Calculated properties

F in R-3m, under 4 GPa pressure
functional: DFT-LDA
electron effective mass: 1.32 electron masses

NiMnSb2O8 in Cmmm
functional: r2SCAN meta-GGA
electron effective mass: 0.63 electron masses